{"compound": "K₃Bi₂Br₉", "space_group": "P321", "method": "r2SCAN+rVV10", "volume per atom [Å^3/atom]": 37.0}
{"compound": "LiBaBi", "space_group": "P6₃/mmc", "method": "PBEsol", "remark": "doubtful", "mean high-frequency relative permittivity": 13.09, "direction-averaged n(0)": 3.618}
{"compound": "Cu₂BH₃S₄", "space_group": "P1", "method": "an optimally tuned hybrid with spin-orbit coupling", "calculated band-gap energy [eV]": 3.79}
{"compound": "RhVO4", "space_group": "Cmmm", "method": "HSE06", "calculated band-gap energy [eV]": 0.00}
{"compound": "boron nitride (BN)", "space_group": "F4̄3m", "method": "GW (G₀W₀@PBE)", "calculated band-gap energy [eV]": 6.06, "measured": "band gap 6.4 eV (cubic)"}
{"compound": "Sr4Mn2Cr2O11", "space_group": "I4mm", "method": "r2SCAN", "ρ [g/cc]": 5.40, "cohesive energy (E_coh) [eV/atom]": 5.38, "density of states at the Fermi energy [per eV per atom]": 0.17}
{"compound": "AcNi2As2", "space_group": "I4/mmm", "method": "r2SCAN", "mean imaginary relative permittivity ε″ due to interband transitions in the 800–2500 nm range": 27.7, "mean absorption cross section per unit volume of a small sphere in water at wavelengths from 700 to 1350 nm [μm² per μm³]": 7.9, "mean absorption cross section per unit volume of a small sphere in water at wavelengths from 400 to 700 nm [μm² per μm³]": 21.3}
{"compound": "cubic perovskite caesium cadmium fluoride", "method": "PBEsol", "conduction-band effective mass [m_e]": 0.40}
{"compound": "PtCuSn₂", "space_group": "P3̄m1", "method": "r2SCAN", "net magnetization [Bohr magnetons per atom]": 0.00}
{"compound": "Pb₂ZrHfO₆", "space_group": "Cm", "method": "PBEsol", "calculated band-gap energy [eV]": 2.98}
{"compound": "Cu₂GaAlSe₄", "space_group": "P4̄2c", "method": "HSE06", "calculated min. direct gap [eV]": 1.64}
{"compound": "SrGaSnH", "space_group": "P3m1", "method": "PBEsol", "shear modulus (VRH average) [GPa]": 33.87, "Hill-averaged Young's modulus [GPa]": 80.86, "stiffness matrix element C11 [GPa]": 117.6, "stiffness matrix element C12 [GPa]": 29.54, "stiffness matrix element C13 [GPa]": 19.93}
{"compound": "trisodium vanadate (Na₃VO₄)", "space_group": "I4̄3m", "method": "HSE06", "calculated band-gap energy [eV]": 5.19}
{"compound": "zinc-blende ZnS", "space_group": "F-43m", "system": "+3% biaxial strain in the (001) plane, other dimensions held", "method": "PBEsol", "conduction-band effective mass [m_e]": 0.16, "measured": "unstrained ZnS (zincblende, F-43m): electron mass 0.34 m_e (average mass at zone centre)"}
{"compound": "SrGa2I4", "space_group": "C2/m", "method": "r2SCAN+rVV10", "maximum Brillouin figure of merit n⁷p²/(ρv) [10⁻⁹ m² s/kg]": 6187.6, "pressure derivative of the average refractive index (dn/dP) [10⁻³ per GPa]": 122.81, "maximum stress-optic coefficient [per TPa]": 123.32, "maximum acousto-optic figure of merit M2 for longitudinal waves [10⁻¹⁵ s³/kg]": 549.6}
{"compound": "ordered Cd₀.₇₅Zn₀.₂₅S", "space_group": "P4̄3m", "system": "+1% (001) biaxial strain", "method": "r2SCAN", "static dielectric constant ε0": 9.1}